Computed values

Q: What does r2SCAN+rVV10 give for monoclinic AgCdCl3 in C2/m?
A: The electron density of states mass is 0.34 m_e, the effective density of conduction states at 300 K is 5e+18 per cm³, the distance to the next conduction band is 1.73 eV, the hole mass is 7.9 m_e, the hole density of states mass is 14 m_e and the effective density of valence states at 300 K is 1.3e+21 per cm³.

Task: estimate the r2SCAN result for monoclinic FeSbSe in P21/c.
Answer: hole Frohlich coupling 0.272, hole polaron binding 10 meV, hole polaron mass 1.1 m_e and mean longitudinal polar phonon 37 meV

Q: What does r2SCAN+rVV10 give for NbHBr6 in P-1?
A: The energy above hull is 39 meV/atom, the cohesive energy is 3.03 eV/atom and the density is 4.24 g/cm³.

Task: estimate the PBEsol+DMFT at 600 K with a fixed double counting, paramagnetic result for hexagonal HfTi2Ni9 in P63/mmc (double counting: fixed, bands: pbesol, kelvin: 600).
Answer: paramagnet's gap by DMFT 0.0 eV, mass enhancement by DMFT 1.24, electronic heat capacity coefficient γ by DMFT, per formula unit 12.2 mJ/(mol K²), paramagnet's largest lasting local moment along one axis by DMFT 0.06 μB and largest instantaneous local moment along one axis by DMFT 1.61 μB

Q: What does PET-OMAD-S (machine-learned potential) give for orthorhombic ordered Zn0.25Hg0.75S in Amm2?
A: The formation energy is -0.30 eV per atom.

Task: estimate the BEEF-vdW result for HfSeTe in P3m1 (at 3 GPa).
Answer: volume 26.4 Å³ per atom

Q: What does r2SCAN with HSE06 band edges give for a sulfur-on-bismuth antisite defect in trigonal Bi2In4S9 in P-3c1?
A: The zero phonon line (electron capture at charge 0) is 1.23 eV, the relaxation energy (electron capture at charge 0) is 0.40 eV, the emission peak if radiative (electron capture at charge 0) is 0.83 eV and the emission width at 300 K (electron capture at charge 0) is 0.35 eV.

Task: estimate the r2SCAN+rVV10 result for monoclinic NaTlCuCl6 in C2.
Answer: electron density of states mass 15 m_e, effective density of conduction states at 300 K 1.4e+21 per cm³, distance to the next conduction band of its spin 0.81 eV, hole mass 4.1 m_e, hole density of states mass 8.3 m_e and effective density of valence states at 300 K 6e+20 per cm³

Q: What does r2SCAN give for germanium-site boron (4-fold site) in tetragonal Ti4Pt3NiGe4 in P-4m2 (12.5% B)?
A: The lattice constant a is 4.106 Å, the lattice constant c is 11.78 Å, the mean distance from the doped site to its 4 nearest neighbours is 2.462 Å and the change in volume per atom is -1.942 %.

Q: What does r2SCAN give for orthorhombic ZnHg2Te3 in Cmc21 (remark: doubtful: the gap is so narrow that the bands may be inverted)?
A: The mean electron effective mass is 0.02 electron masses.

Task: estimate the r2SCAN result for monoclinic La2PdZn2 in C2/m.
Answer: interband ε2 (3 eV) 8.8 and interband ε2 (5 eV) 5.4

Task: estimate the r2SCAN+U result for MnAl2WO8 in Cmmm.
Answer: mean electron effective mass 0.94 electron masses

Q: What does PBEsol give for Ce2FeO4 in I4/mmm?
A: The net magnetic moment is 0.51 μB per atom.

Task: estimate the r2SCAN+rVV10 result for Rb2PdI2Br4 in I4/mmm.
Answer: shear modulus 6.6 GPa, Young's modulus 17.8 GPa, Poisson ratio 0.35, density 4.70 g/cm³, hydrostatic bulk modulus 19.0 GPa and universal anisotropy index 14

Q: What does r2SCAN give for orthorhombic Ca2Au5Si3 in Cmc21?
A: The plasma frequency is 3.35 eV, the rms Fermi velocity is 4.98 ×10⁵ m/s, the resistivity times mean free path is 22.9 ×10⁻¹⁶ Ω m², the lowest plasma frequency is 2.35 eV, the highest plasma frequency is 4.50 eV and the resistivity times mean free path along best axis is 12.9 ×10⁻¹⁶ Ω m².

Task: estimate the r2SCAN result for orthorhombic MoMnAs2 in Pmn21.
Answer: states at the Fermi level per eV per atom of its element (Mo 4d) 0.53, states at the Fermi level per eV per atom of its element (Mn 3d) 0.21, states at the Fermi level per eV per atom of its element (As 4s) 0.014 and states at the Fermi level per eV per atom of its element (As 4p) 0.094

Task: estimate the r2SCAN result for monoclinic Y6PtSe3S2 in C2/m.
Answer: plasma frequency 2.57 eV, rms Fermi velocity 3.60 ×10⁵ m/s, resistivity times mean free path 29.1 ×10⁻¹⁶ Ω m², lowest plasma frequency 1.90 eV, highest plasma frequency 3.01 eV and resistivity times mean free path along best axis 22.8 ×10⁻¹⁶ Ω m²

Task: estimate the r2SCAN+rVV10 result for monolayer MoSSe (Se side down) on TiTe2.
Answer: unrelaxed work of separation 0.277 J/m², spacing 3.63 Å, work function of the contact 5.03 eV and change of vacuum level on adding the sheet 0.660 eV

Q: What does r2SCAN give for monoclinic Gd(OH)2Cl in P21/m?
A: The isochoric specific heat at 298 K is 0.448 J/(g K).

Task: estimate the r2SCAN+U result for trigonal K3UNb2O9 in P-3m1.
Answer: energy above hull 19 meV/atom and density 5.50 g/cm³

Q: What does r2SCAN shifted to the HSE06 gap give for monoclinic Li2Tl2PuS4 in C2/m?
A: The refractive index at long wavelengths is 2.63, the electronic permittivity is 6.94, the refractive index at 589 nm is 3.03, the birefringence at long wavelengths is 0.200, the birefringence at 589 nm is 0.326 and the onset of direct absorption at 1 per μm is 1.83 eV.

Q: What does HSE06 + SOC give for n-type conduction in orthorhombic ordered Mg0.5Cd0.5Te in Pmc21?
A: The highest power factor over relaxation time (300 K) is 1.6 ×10¹⁰ W/(m K² s), the highest power factor over relaxation time (600 K) is 4.3 ×10¹⁰ W/(m K² s) and the highest power factor over relaxation time (900 K) is 14 ×10¹⁰ W/(m K² s).

Q: What does HSE06 give for trigonal Ba2La3Ti3NbO15 in P3c1?
A: The calculated least direct gap is 4.34 eV and the calculated band gap with spin-orbit coupling is 4.33 eV.

Task: estimate the r2SCAN result for tetragonal ScV2Al4 in I4/mmm.
Answer: net magnetic moment 0.00 μB per atom

Q: What does r2SCAN+U give for the (10-11) surface of trigonal Sr3Cr2MoO9 in P-3m1 (top layer a half layer of SrO, then CrO2, SrO and MoO2)?
A: The outer atoms move out from slab middle (O) is 0.67 Å and the outer atoms move out from slab middle (Sr) is -0.04 Å.

Task: estimate the r2SCAN result for the (01-11) surface of trigonal Sc3AgGa2 in P-3m1.
Answer: work function 3.46 eV

Q: What does r2SCAN give for hexagonal CaPt2Au3 in P6/mmm?
A: The nearest neighbours (Au–Au) is 2.74 Å, the nearest neighbours (Pt–Au) is 2.76 Å and the nearest neighbours (Ca–Pt) is 3.16 Å.

Q: What does r2SCAN+rVV10 give for trigonal HfS2(0001) on monoclinic LaVO4(010)?
A: The work of separation is 0.274 J/m², the shortest distance across is 2.83 Å and the interface dipole is -0.138 eV.

Q: What does r2SCAN give for Li2TaBiO6 in R3 (+1.5% biaxial strain in the (0001) plane) (remark: without LO-TO splitting)?
A: The highest zone-center phonon frequency is 783 cm⁻¹.

Q: What does r2SCAN+rVV10 with HSE06 band edges give for a tellurium vacancy in monoclinic Ag2HgGeTe2Se2 in C2 (remark: further charges may be stable)?
A: The zero phonon line (hole capture at charge +1) is 0.43 eV, the relaxation energy (hole capture at charge +1) is 0.32 eV, the mean phonon energy (hole capture at charge +1) is 10 meV, the lower bound on the Huang Rhys factor (hole capture at charge +1) is 33.2 and the classical barrier to nonradiative capture (hole capture at charge +1) is 0.01 eV.

Task: estimate the HSE06 result for boric oxide-II.
Answer: calculated least direct gap 10.89 eV

Q: What does r2SCAN give for wurtz-stannite Li2CdSiS4 (at 600 K)?
A: The frequency below which heat is carried in 100 nm grains (50%) is 42 cm-1 and the frequency below which heat is carried in 100 nm grains (90%) is 143 cm-1.